Q: What does DFT-r2SCAN give for TlFe2Se2 [Cmcm]?
A: The electric field gradient Vzz at Tl is -0.52 ×10²¹ V/m², the ηQ(Tl) is 0.64, the electric field gradient Vzz at Fe is -2.52 ×10²¹ V/m² and the ηQ(Fe) is 0.44.

Q: What does r2SCAN+U+rVV10 give for CrHP2O7·7H2O [P-1]?
A: The electric field gradient Vzz at Cr is 0.59 ×10²¹ V/m², the ηQ(Cr) is 0.52, the magnitude of e²qQ/h at the Cr site is 2.15 MHz and the highest NQR transition frequency for Cr is 1.12 MHz.